{"compound": "Sr5P3O12", "space_group": "P-1, No. 2", "method": "DFT-PBEsol", "remark": "doubtful", "unit cell volume (Z = 1) [Å³]": 238.0}
{"compound": "ScTaO4", "space_group": "I-4m2", "method": "WC", "unit cell volume (Z = 2) [Å³]": 157.1}